First-principles data

cubic CsF(100)/rhombohedral Cs$_{2}$O(10-14) heterojunction, fit 2 / r2SCAN+rVV10 with HSE06 band edges / ΔE$_{v}$ (CsF relative to Cs$_{2}$O) -3.95 eV / ΔE$_{c}$ (CsF relative to Cs$_{2}$O) 1.13 eV